monoclinic Mo3W [P2/m, monoclinic] was studied in DFT (r2SCAN), where its rms displacement along one axis at 298 K (W) equals 0.049 Å and its rms displacement along one axis at 298 K (Mo) equals 0.051 Å.

cubic Ac2Ce2O7 [Fd-3m, cubic] was studied in DFT (r2SCAN), where its rms displacement along one axis at 298 K (Ce) equals 0.063 Å, its rms displacement along one axis at 298 K (Ac) equals 0.074 Å and its rms displacement along one axis at 298 K (O) equals 0.092 Å.

monoclinic F8K2Ni3 [C2/m, monoclinic] was studied in r2SCAN+U, where its rms displacement along one axis at 298 K (K) equals 0.125 Å, its rms displacement along one axis at 298 K (Ni) equals 0.097 Å and its rms displacement along one axis at 298 K (F) equals 0.118 Å.

Within DFT (r2SCAN), Ca4N2S [Cmcm] is found to have a rms displacement along one axis at 298 K (Ca) of 0.088 Å, a rms displacement along one axis at 298 K (N) of 0.093 Å and a rms displacement along one axis at 298 K (S) of 0.095 Å.

Within r2SCAN+U, rhombohedral F6HfMn [R-3, rhombohedral] is found to have a rms displacement along one axis at 298 K (Mn) of 0.101 Å, a rms displacement along one axis at 298 K (Hf) of 0.095 Å and a rms displacement along one axis at 298 K (F) of 0.153 Å.

inverse spinel Ga2MgO4 [P4122, tetragonal] was studied in DFT (r2SCAN), where its rms displacement along one axis at 298 K (Mg) equals 0.066 Å, its rms displacement along one axis at 298 K (Ga) equals 0.058 Å and its rms displacement along one axis at 298 K (O) equals 0.065 Å.

tetragonal Al2S4Te [I4/m, tetragonal] was studied in DFT (r2SCAN), where its rms displacement along one axis at 298 K (Al) equals 0.104 Å, its rms displacement along one axis at 298 K (Te) equals 0.109 Å and its rms displacement along one axis at 298 K (S) equals 0.105 Å.

Ca2TiO4 [Pnma] was studied in DFT (r2SCAN), where its rms displacement along one axis at 298 K (Ca) equals 0.084 Å, its rms displacement along one axis at 298 K (Ti) equals 0.072 Å and its rms displacement along one axis at 298 K (O) equals 0.088 Å.